{"formula": "cubic O6 Sn1 Sr2 Ti1", "sg": "Fm-3m, cubic", "xc": "rigid-ion Morse (force field)", "volume of the conventional unit cell [Å³]": 509.4, "number of atoms in the cell": 40, "volume per atom [Å³]": 12.73}
{"formula": "monoclinic Al1 As1 Ga3 P3", "sg": "Cm, monoclinic", "xc": "PBEsol+D3(BJ)", "volume of the conventional unit cell (16 atoms) [Å³]": 330.4}
{"formula": "triclinic As1 Hf4 Ni2 P1", "sg": "P-1, triclinic", "xc": "MACE-MPA-0 (machine-learned potential)", "volume of the conventional unit cell [Å³]": 266.0, "number of atoms in the cell": 16}
{"formula": "orthorhombic Co3 Cu3 La2", "sg": "Pmmm, orthorhombic", "xc": "PET-OMat-S (machine-learned potential)", "volume of the conventional unit cell [Å³]": 127.8, "number of atoms in the cell": 8, "volume per atom [Å³]": 15.98}
{"formula": "orthorhombic Bi1 Sb1 Ti4", "sg": "Cmmm, orthorhombic", "xc": "r²SCAN", "volume of the conventional unit cell (12 atoms) [Å³]": 225.2, "volume per atom [Å³]": 18.77}
{"formula": "monoclinic Au1 Pd4 Sn1", "sg": "C2, monoclinic", "xc": "PET-OMat-S (machine-learned potential)", "volume of the conventional unit cell [Å³]": 198.9, "number of atoms in the cell": 12}
{"formula": "cubic Ag2 Gd1 In1", "sg": "Fm-3m, cubic", "xc": "GGA-PBEsol", "volume of the conventional unit cell [Å³]": 331.7, "number of atoms in the cell": 16}
{"formula": "Bi2O2S", "sg": "I4/mmm", "xc": "MACE-MPA-0 (machine-learned potential)", "volume of the conventional unit cell [Å³]": 178.8, "number of atoms in the cell": 10, "volume per atom [Å³]": 17.88}
{"formula": "tetragonal Be1 Cd3 O4", "sg": "I-42m, tetragonal", "xc": "r²SCAN", "volume of the conventional unit cell [Å³]": 210.2, "number of formula units Z": 2}
{"formula": "rhombohedral Al1 Ga1 Sc2 Se6", "sg": "R3, rhombohedral", "xc": "GGA-PBE", "volume of the conventional unit cell (hexagonal axes) [Å³]": 714.1, "number of formula units Z": 3}
{"formula": "orthorhombic C1 Mo2 Pr2 Si4", "sg": "Cmmm, orthorhombic", "xc": "GGA-PBE", "volume of the conventional unit cell (18 atoms) [Å³]": 321.1}
{"formula": "beta-tellurium dioxide", "sg": "Pbca, orthorhombic", "xc": "r²SCAN+rVV10", "volume of the conventional unit cell [Å³]": 365.5, "number of formula units Z": 8}
{"formula": "orthorhombic Hf2 Pt1 Rh1", "sg": "Cmcm, orthorhombic", "xc": "r²SCAN", "volume of the conventional unit cell (Z = 4) [Å³]": 290.4, "volume per atom [Å³]": 18.15}
{"formula": "monoclinic WAs2 (tungsten diarsenide)", "sg": "C2/m, monoclinic", "xc": "GGA-PBEsol", "volume of the conventional unit cell (12 atoms) [Å³]": 200.2}
{"formula": "L21 Pd2ZrAl", "xc": "AM05", "volume of the conventional unit cell [Å³]": 259.8, "number of formula units Z": 4, "volume per atom [Å³]": 16.24}
{"formula": "tetragonal HfSiO4 (hafnium silicate)", "sg": "P-4m2, tetragonal", "xc": "GGA-PBEsol", "volume of the conventional unit cell (Z = 1) [Å³]": 59.12}
{"formula": "monoclinic Gd3 In1 Na2 S6", "sg": "C2/m, monoclinic", "xc": "HSE06", "volume of the conventional unit cell (24 atoms) [Å³]": 594.0}
{"formula": "rhombohedral Ga3 In1 O6", "sg": "R3, rhombohedral", "xc": "GGA-PBE", "volume of the conventional unit cell (hexagonal axes) [Å³]": 323.8, "number of formula units Z": 3}
{"formula": "Nb2CAs MAX phase", "sg": "P6_3/mmc, hexagonal", "xc": "r²SCAN, at 300 K with vibrations", "volume of the conventional unit cell [Å³]": 115.9, "number of atoms in the cell": 8}
{"formula": "monoclinic Au1 C1 Mn2", "sg": "C2/m, monoclinic", "xc": "GGA-PBEsol", "volume of the conventional unit cell [Å³]": 92.76, "number of formula units Z": 2}
{"formula": "rhombohedral F (fluorine)", "sg": "R-3m, rhombohedral", "xc": "r²SCAN+D3(BJ)", "remark": "doubtful: two programs disagree under rVV10", "volume of the conventional unit cell (hexagonal axes, 6 atoms) [Å³]": 86.36}
{"formula": "orthorhombic As2 Ge1 K2", "sg": "Ibam, orthorhombic", "xc": "MACE-MPA-0+D3(BJ) (machine-learned potential)", "volume of the conventional unit cell [Å³]": 597.4, "number of formula units Z": 4}
{"formula": "Mn3Zn2Al", "sg": "Cmmm", "xc": "GGA-PBEsol", "volume of the conventional unit cell [Å³]": 152.6, "number of atoms in the cell": 12}
{"formula": "SrAl2O4", "sg": "C2", "xc": "rigid-ion Morse (force field)", "volume of the conventional unit cell [Å³]": 373.1, "number of formula units Z": 4}
{"formula": "Sc2Ge", "sg": "P-3m1", "xc": "HSE06+D3(BJ)", "volume of the conventional unit cell [Å³]": 72.56, "number of atoms in the cell": 3}
{"formula": "triclinic C5 Nd6 O6", "sg": "P-1, triclinic", "xc": "r²SCAN", "volume of the conventional unit cell [Å³]": 279.3, "number of atoms in the cell": 17}
{"formula": "trigonal Al2 Co1 Ti1", "sg": "P3m1, trigonal", "xc": "SevenNet-l3i5 (machine-learned potential)", "remark": "doubtful: it relaxed to a cell whose proportions differ from the given one's by over 8%", "volume of the conventional unit cell [Å³]": 59.64, "number of atoms in the cell": 4}
{"formula": "tetragonal Ba2 Ca1 Cu2 O6 Zn1", "sg": "P4/mmm, tetragonal", "xc": "SevenNet-l3i5 (machine-learned potential)", "volume of the conventional unit cell [Å³]": 192.4, "number of formula units Z": 1}
{"formula": "tetragonal Hf1 Mo3 Nb2", "sg": "P4/mmm, tetragonal", "xc": "r²SCAN+SOC", "volume of the conventional unit cell (Z = 1) [Å³]": 102.8, "volume per atom [Å³]": 17.14}
{"formula": "beta-germanium nitride", "xc": "PET-MAD-S 1.6 (machine-learned potential)", "volume of the conventional unit cell [Å³]": 172.3, "number of atoms in the cell": 14}
{"formula": "fcc tungsten", "xc": "EAM (force field)", "volume of the conventional unit cell (4 atoms) [Å³]": 70.05}
{"formula": "cubic Au5 Ca1", "sg": "F-43m, cubic", "xc": "GGA-PBEsol", "volume of the conventional unit cell (Z = 4) [Å³]": 460.1}